Simulation summary

According to r2SCAN+rVV10, C9H14GdN3O10 (P-1) has a magnetic ordering temperature in the mean-field approximation of 1.5 K, a Θ_CW of 1.5 K and a magnon bandwidth of 0.22 meV.
At the r2SCAN+rVV10 level, a rhombohedral GaF3(0001)/cubic CdTe(111)B stack shows a work of separation of 0.887 J m⁻², a shortest interatomic distance across the interface of 2.14 Å and an interface dipole potential step ΔV of 2.72 eV.
At the r2SCAN+rVV10 level, Co1 K5 O2 Se1 (P4/mmm) shows an electron eff. mass (ab plane) of 0.79 m_0 and a m_e* along c of 1.4 m_0.
At the HSE12s level, Pd1 V2 (P4/nmm) (at 2 GPa) shows a lowest q = 0 optical phonon frequency ν_opt (minus sign if imaginary) of -26.58 cm⁻¹.
At the r2SCAN shifted to the HSE06 gap level, TmAcNpO6 (P-31c) shows a n(0) of 1.97, a clamped-ion dielectric permittivity ε(∞) of 3.87, a refractive index n (λ = 589 nm) of 2.01, a birefringence Δn at long wavelengths of 0.105, a birefringence Δn at 589 nm of 0.114 and an Abbe number V_d of 31.
According to r2SCAN+rVV10, As12 Sn3 Sr14 (R3) has a single-crystal elastic constant C11 of 81.4 GPa, a single-crystal elastic constant C12 of 26.2 GPa, a single-crystal elastic constant C13 of 27.1 GPa, a single-crystal elastic constant C33 of 63.5 GPa, a single-crystal elastic constant C44 of 29.4 GPa and a single-crystal elastic constant C14 of 2.4 GPa.
According to GFN1-xTB (tight binding), ZrSe3 (P21/m) has a lowest q = 0 optical phonon frequency ν_opt (minus sign if imaginary) of 47.14 cm⁻¹.
According to r2SCAN+rVV10, an orthorhombic Nb2B3(010)/monoclinic GdNbO4(010) stack (remark: this method failed a lab check: work of separation) has a work of separation of 1.75 J m⁻².
According to r2SCAN+rVV10 and r2SCAN, BaI2 (P-62m) has a main Raman peak position of 61 cm⁻¹, an area percentage of the strongest Raman peak of 24, a scattering efficiency of the strongest Raman line of 24 ×10⁻⁹ per cm per sr, a Raman efficiency (total) of 98 ×10⁻⁹ per cm per sr and an average electronic permittivity ε_el of 4.14.
According to r2SCAN+rVV10 shifted to the HSE06 gap, Ag1 Be1 Cl4 (I-4) has a n(0) of 2.15, a clamped-ion dielectric permittivity ε(∞) of 4.61, a refractive index n (λ = 589 nm) of 2.49, a birefringence Δn at long wavelengths of 0.458, a birefringence Δn at 589 nm of 0.852 and a direct absorption onset at α = 1 μm⁻¹ of 1.58 eV.
At the r2SCAN+U level, Cu2 La1 O4 (C2/c) (remark: the magnetic order is undecided) shows a magnetization M of 0.14 μB per atom.
At the DFT (r2SCAN) level, S3 Sc1 Sr2 (P-3m1) shows a modulus of rigidity (G) of 44.1 GPa, an elastic modulus of 108 GPa, a Poisson's ratio σ of 0.23, a D_calc of 3.72 g/cm3, a bulk modulus of 66.5 GPa and a Ranganathan–Ostoja-Starzewski anisotropy index of 0.67.